First-principles data

Q: What does GGA-PBE give for Sn₄S₂SeTe [Pm] (remark: doubtful: it includes the strain energy of another functional's geometry)?
A: The formation energy from the elements is -0.3 eV per atom.

Q: What does r2SCAN meta-GGA give for Ba₂HfZrO₆ [P4/mmm] (+1.5% uniaxial strain along [001])?
A: The calculated smallest direct gap is 4.074 eV.